Computed values

| Formula | Space group | Method | Result |
|---|---|---|---|
| Pb₂TiSnO₆ | P4mm | PBEsol | unit cell volume 129.9 Å³; number of formula units Z 1 |
| dihafnium sulfide (Hf₂S) | P6₃/mmc | PBE | unit cell volume (6 atoms) 116.8 Å³; volume per atom 19.46 Å³ |